Simulation summary

* tetragonal Ag₂MgSiTe₄ (I4̄2m, tetragonal), conduction-band electrons: r2SCAN with spin–orbit coupling (remark: The undoped crystal's own electrons and holes change the coefficient by 10 μV/K or more up to 10¹⁸ per cm³ at 900 K, and the second set's often at heavier doping and lower temperature too. Those values hang on the gap, and on giving electrons and holes the same relaxation time. r2SCAN usually makes a gap too narrow. HSE06 gives these bands a gap of 1.22 eV) peak thermoelectric power factor per relaxation time at 300 K 5.6 ×10¹⁰ W/(m K² s), peak thermoelectric power factor per relaxation time at 600 K 17 ×10¹⁰ W/(m K² s), peak thermoelectric power factor per relaxation time at 900 K 30 ×10¹⁰ W/(m K² s)
* triclinic MgMn₄O₈ (P1̄, triclinic): r2SCAN with spin–orbit coupling magnetic anisotropy energy density 1.05 MJ/m³, MCA energy 0.24 meV per magnetic atom
* tetragonal Ba₂Mn₂OSe₂F₂ (I4/mmm, tetragonal): GW (G₀W₀@r2SCAN) quasiparticle renormalization factor Z at the VBM 0.73, quasiparticle renormalization factor Z at the CBM 0.71
* orthorhombic CsHoCdTe₃ (Cmcm, orthorhombic), missing Te atom, crystallographic site 8f, atomic coordinates (0, 0.38, 0.54): HSE06 (remark: further charges may be stable; 4f levels left out) (2+/0) charge transition level above the VBM 0.69 eV, (2+/0) charge transition level below the CBM 1.50 eV